| formula | space group | functional | result |
|---|---|---|---|
| ZnTi(BO<sub>3</sub>)<sub>2</sub> | P2<sub>1</sub>/c, #14 | r2SCAN | density-of-states mass of conduction electrons 15 m0; effective density of states at the conduction band edge at 300 K 1.5e+21 cm⁻³; gap to the next-higher conduction band 0.00 eV; hole eff. mass 3.2 m0; hole DOS effective mass 6.1 m0; valence-band effective DOS at 300 K 3.8e+20 cm⁻³ |
| Rb2VI4Br2 | C2/m | r2SCAN+U+rVV10 | b-axis hole mass m<sub>h</sub>,b 0.63 m0; m* of holes at 30° from the normal to (001) 1.1 m0; effective mass of holes in a direction inclined at 5° to [10−1] 5.2 m0 |
| Bi2FeGaO6 | P1 | r2SCAN+U | mass per unit volume 7.95 g/cc; ΔE vs. competing phases 20 meV per atom |
| SrCa<sub>2</sub>Pd<sub>8</sub>Pt intermetallic | R-3m, #166 | r2SCAN | bulk elastic modulus 118 GPa |
| R-3m RbLaO2(0001) on C2/c BiVO4(110) | - | r2SCAN+rVV10 | ideal work of separation 0.464 J/m^2; smallest cross-interface atomic separation 2.76 angstrom; interfacial dipole -2.08 eV |
| Li<sub>2</sub>NpGeSe<sub>4</sub> | P2/m, #10 | r2SCAN | average volume per atom 22.8 Å³/atom |
| La5SiTe4 | I4/m | r2SCAN+rVV10 | wavelength of the reflectance dip 620 nm; dip reflectivity R<sub>dip</sub> 24 % |
| Y3Rh3Ga | Cmcm | r2SCAN | electric field gradient V<sub>zz</sub> at Ga 12.4 ×10²¹ V/m²; asymmetry parameter of the electric field gradient at Ga 0.40; modulus of the gallium nuclear quadrupole coupling e²Qq/h 51.4 MHz; frequency of the uppermost Ga NQR line 26.4 MHz |
| chromium iridium telluride (CrIrTe<sub>4</sub>) | C2/m, #12 | r2SCAN+rVV10 | single-layer work function Φ 5.23 eV; net magnetisation M of the isolated layer 2.87 μB per formula unit; geometric thickness of one layer (without vdW radii) 3.29 angstrom; interlayer d-spacing of the bulk 5.75 angstrom; nearest atom-pair distance across the interlayer gap 3.56 angstrom |
| cesium cadmium rhodium bromide (CsCdRhBr<sub>6</sub>) | P312, #149 | r2SCAN+rVV10 | energy above hull (E<sub>hull</sub>) 64 meV per atom; cohesive energy 2.89 eV atom⁻¹; mass per unit volume 4.26 g/cc |
| thallium cadmium molybdenum fluoride (TlCdMoF<sub>7</sub>) | Cmcm, #63 | r2SCAN+U | energy above hull (E<sub>hull</sub>) 0.0 meV per atom; mass per unit volume 5.82 g/cc; ΔH<sub>f</sub> (incl. SOC) -2.539 eV atom⁻¹ |
| YMgCuGa | F-43m | r2SCAN | occupation n_4d per Y atom 2.6; centre of gravity of the occupied Y 4d states with respect to the Fermi energy -2.38 eV; occupation n_3d per Cu atom 9.8; centre of gravity of the occupied Cu 3d states with respect to the Fermi energy -3.07 eV; occupation n_4s per Ga atom 1.3; centre of gravity of the occupied Ga 4s states with respect to the Fermi energy -6.61 eV |